DFT results

At the PBEsol+DMFT level, a CrAl12(001) slab (Im-3, no. 204) (7.5 Å thick) shows an electronic specific heat coefficient Cel/T of 28.50 mJ/(mol K²).

At the PBEsol+DMFT level, Pd3Pt2Ni3 (R3m, no. 160) (P = 16 GPa) shows an electronic specific heat coefficient Cel/T of 62.992 mJ/(mol K²).

According to PBEsol+DMFT, VSi (P2_13, no. 198) has an electronic specific heat coefficient Cel/T of 2.758 mJ/(mol K²).

At the PBEsol+DMFT level, OsRuFe2P4 (Pm, no. 6) shows an electronic specific heat coefficient Cel/T of 12.848 mJ/(mol K²).

At the PBEsol+DMFT level, TiTaZnC (R3m) shows an electronic specific heat coefficient Cel/T of 7.280 mJ/(mol K²).

According to PBEsol+DMFT, RuCo3Rh (R3m) has an electronic specific heat coefficient Cel/T of 50.00 mJ/(mol K²).

According to PBEsol+DMFT, TiCoSi (P4/nmm, no. 129) has an electronic specific heat coefficient Cel/T of 8.079 mJ/(mol K²).

At the PBEsol+DMFT level, orthorhombic LaTiO3 (Pnma) shows an electronic specific heat coefficient Cel/T of 12.180 mJ/(mol K²).

At the PBEsol+DMFT level, Ca2Rh3P (R-3m) shows an electronic specific heat coefficient Cel/T of 8.142 mJ/(mol K²).

According to PBEsol+DMFT, A15 Mo3Al has an electronic specific heat coefficient Cel/T of 4.384 mJ/(mol K²).

According to PBEsol+DMFT, Co4Ga3Ge (R-3m, no. 166) (lattice parameters set to Co4Ga3Sn values) has an electronic specific heat coefficient Cel/T of 53.424 mJ/(mol K²).

According to PBEsol+DMFT, chromium(III) phosphide (CrP) (I4_1md, no. 109) (lattice parameters set to VP values) has an electronic specific heat coefficient Cel/T of 9.688 mJ/(mol K²).

According to PBEsol+DMFT, V7Cr6 (R-3m, no. 166) has an electronic specific heat coefficient Cel/T of 50.83 mJ/(mol K²).

At the PBEsol+DMFT level, Y2CoNi3Si4 (P-4m2, no. 115) shows an electronic specific heat coefficient Cel/T of 20.26 mJ/(mol K²).

At the PBEsol+DMFT level, Hf6FeSe2 (P-62m) shows an electronic specific heat coefficient Cel/T of 12.969 mJ/(mol K²).

According to PBEsol+DMFT, SnMoS4 (Cm, no. 8) has an electronic specific heat coefficient Cel/T of 5.136 mJ/(mol K²).